revTPSS run on beta-Ti finished: unit cell volume (2 atoms) = 33.55 Å³
r2SCAN+rVV10 run on Pt2KS3 [R-3m, rhombohedral] finished: cell volume V (hexagonal axes) = 810.0 Å³, number of atoms in the cell = 36
SevenNet-l3i5 (machine-learned potential) run on SnIn2Ni3 [R32, rhombohedral] finished: volume of the unit cell (hexagonal axes, Z = 6) = 636.1 Å³
r²SCAN run on MgGa2O2 [Cm] finished: cell volume V = 2034 Å³, number of atoms in the cell = 160, volume per atom = 12.71 Å³